DFT results

## triclinic C9H7P3 (P-1), (001) biaxial strain, ε = +2%
HSE06+D3 results
longest P–X distance (X = first-shell neighbor): 1.823 Å
perpendicular strain ε_⊥ along the (001) normal: -1.741 %